DFT results

- Ir4Mn (C2/m), at 8 GPa: vdW-DF-C09 mean density of states in a window of roughly ±0.4 eV centred on E_F 0.922 states/eV per atom, max. atomic spin moment m_s 1.898 Bohr magnetons
- shandite-type Pb2Pd3Se2, substitutional Ge impurity at the Pb site (Ge_Pb) (6-fold site), 1/8 substitution: TM mean density of states in a window of roughly ±0.4 eV centred on E_F 0.387 states/eV per atom
- rhombohedral ordered Sn3.5Si2.5Pb (R3m): DFT-PBEsol mean density of states in a window of roughly ±0.4 eV centred on E_F 0.200 states/eV per atom
- triclinic ReNbS4 (P-1), substitutional Ta impurity at the Nb site (Ta_Nb), 1/6 substitution: r2SCAN-L (remark: doubtful: the cells may differ in a second way, such as a distortion that only some of them made, so their differences needn't come from the stated change) mean density of states in a window of roughly ±0.4 eV centred on E_F 0.330 states/eV per atom
- tetragonal Ag2BaGe2 (I4/mmm): vdW-DF3-opt2 mean density of states in a window of roughly ±0.4 eV centred on E_F 0.373 states/eV per atom
- tetragonal Nb5Se4 (I4/m), substitutional Ta impurity at the Nb site (Ta_Nb) (12-fold site), 1/15 substitution: GFN1-xTB (tight binding) (remark: doubtful: the average over energy may be far from the value at the Fermi level itself, and can even change the other way) mean density of states in a window of roughly ±0.4 eV centred on E_F 1.468 states/eV per atom
- SnSiGe2 (P3m1), neutral Ge-on-Si antisite (next to 1 Ge and 3 Si), 32-atom cell: HSEsol (remark: doubtful) mean density of states in a window of roughly ±0.4 eV centred on E_F 0.136 states/eV per atom
- orthorhombic Sn6Mn (Cmcm), at a pressure of 1 GPa: DFT-PBEsol mean density of states in a window of roughly ±0.4 eV centred on E_F 0.618 states/eV per atom, degree of spin polarisation around E_F -14.89 %, max. atomic spin moment m_s 3.151 Bohr magnetons